r²SCAN predicts that LiY27B53 (P-6m2) has a calculated energy band gap of 0.00 eV.
r²SCAN predicts that intermetallic ErPdPb (P-62m) (remark: 4f levels left out) has a calculated energy band gap of 0.00 eV.
GGA-PBEsol predicts that AgSF6 (Fm-3m) has a calculated energy band gap of 0.00 eV.
HSE06 predicts that Na2PoO2(OH)4 (C2/c) has a calculated energy band gap of 3.17 eV.
HSE06 gives the thallium cerium uranium sulfide Tl2Ce2US6 (C2/m) a calculated energy band gap of 2.52 eV.
HSE06 gives the indium gallium aluminum nitride InGaAl3N5 (R3m) a calculated energy band gap of 2.26 eV.
HSE06 predicts that SrAuTeO6 (C2) has a calculated energy band gap of 2.00 eV.
HSE06 predicts that the scandium indium nitride Sc3InN4 (Pm-3m) (-2% uniaxial deformation along [111]) has a calculated energy band gap of 1.39 eV.
r²SCAN predicts that the rhodium zinc antimonide Rh3Zn2Sb (P-3m1) has a calculated energy band gap of 0.00 eV.
HSEsol gives the yttrium nickel palladium arsenide Y2NiPdAs2 (Pmc2_1) (+1.6% uniaxial deformation along [010]) a calculated energy band gap of 0.00 eV.
r²SCAN predicts that intermetallic Sc4ZrCu5 (P4/mmm) has a calculated energy band gap of 0.00 eV.
HSE06 gives the sodium silver aluminum sulfide NaAgAl2S4 (I-42m) a calculated energy band gap of 3.22 eV.